Hg2Cs (space group Imma, #74); r²SCAN; dip position in the reflection spectrum: 630 nm; reflectivity at the dip wavelength: 18 %
Ga4Cu2NiSr (space group R-3m, #166); r²SCAN; dip position in the reflection spectrum: 520 nm; reflectivity at the dip wavelength: 45 %
Ag2PtCa4 (space group R-3m, #166); r²SCAN; dip position in the reflection spectrum: 440 nm; reflectivity at the dip wavelength: 42 %
Ti3Se2 (space group I4/mmm); r2SCAN+rVV10; dip position in the reflection spectrum: 470 nm; reflectivity at the dip wavelength: 36 %
MgY6Se8 (space group Fm-3m, #225); r2SCAN+rVV10; dip position in the reflection spectrum: 500 nm; reflectivity at the dip wavelength: 6 %
V4O9 (space group Pnma, #62); r2SCAN+U; dip position in the reflection spectrum: 630 nm; reflectivity at the dip wavelength: 16 %
Pd3LaGe (space group Cmcm, #63); r²SCAN; dip position in the reflection spectrum: 510 nm; reflectivity at the dip wavelength: 46 %
ZrCuNaTeSe2 (space group Cmcm, #63); r²SCAN; dip position in the reflection spectrum: 390 nm; reflectivity at the dip wavelength: 22 %
BiNiTi (space group Pmma, #51); r2SCAN+rVV10; dip position in the reflection spectrum: 560 nm; reflectivity at the dip wavelength: 51 %
Au2NiMo (space group P4mm, #99); r²SCAN; dip position in the reflection spectrum: 410 nm; reflectivity at the dip wavelength: 55 %
ZnBa2 (space group I4/mmm, #139); r2SCAN+rVV10; dip position in the reflection spectrum: 460 nm; reflectivity at the dip wavelength: 41 %
Ga10AgLa2 (space group I4/mmm, #139); r²SCAN; dip position in the reflection spectrum: 540 nm; reflectivity at the dip wavelength: 62 %
RhPt2CuO6 (space group Cmmm, #65); r2SCAN+U; dip position in the reflection spectrum: 700 nm; reflectivity at the dip wavelength: 29 %
PtPd2Mg3Sc3 (space group P-62m, #189); r²SCAN; dip position in the reflection spectrum: 390 nm; reflectivity at the dip wavelength: 35 %
InPd2SrSi (space group P4/nmm, #129); r²SCAN; dip position in the reflection spectrum: 410 nm; reflectivity at the dip wavelength: 32 %
Sr2Au9Bi (space group R-3m); r²SCAN; dip position in the reflection spectrum: 520 nm; reflectivity at the dip wavelength: 53 %
CuRhSrGe2 (space group I-4m2, #119); r²SCAN; dip position in the reflection spectrum: 560 nm; reflectivity at the dip wavelength: 30 %
SnCe2H2 (space group I4/mmm, #139); r²SCAN; dip position in the reflection spectrum: 630 nm; reflectivity at the dip wavelength: 45 %
V4Mn5Si (space group P4/mmm); r²SCAN; dip position in the reflection spectrum: 480 nm; reflectivity at the dip wavelength: 47 %
CoYC2 (space group Amm2, #38); r²SCAN; dip position in the reflection spectrum: 570 nm; reflectivity at the dip wavelength: 33 %
Y2MgIr4Sn3 (space group P-4m2); r²SCAN; dip position in the reflection spectrum: 620 nm; reflectivity at the dip wavelength: 46 %
GaPtSr2N (space group P21/m, #11); r²SCAN; dip position in the reflection spectrum: 550 nm; reflectivity at the dip wavelength: 25 %
InZn8Ag4 (space group Pmm2, #25); r²SCAN; dip position in the reflection spectrum: 600 nm; reflectivity at the dip wavelength: 69 %
CaCuAgSn2 (space group I-4m2); r²SCAN; dip position in the reflection spectrum: 720 nm; reflectivity at the dip wavelength: 39 %